Calculated properties

1. cubic gallium phosphide (110)/tetragonal copper indium sulfide (110) heterojunction: r2SCAN+rVV10 (remark: this method missed its lab check) conduction band lineup (GaP measured from CuInS2) 1.08 eV
2. cubic gallium arsenide (110)/cubic zinc selenide (110) heterojunction: r2SCAN+rVV10 with dielectric-dependent hybrid r2SCAN band edges (remark: this method missed its lab check) conduction band lineup (GaAs measured from ZnSe) -0.22 eV [lab value: the interface of GaAs with ZnSe: conduction band offset 0.059 eV (in size, 298 K, transverse acoustoelectric voltage spectroscopy)]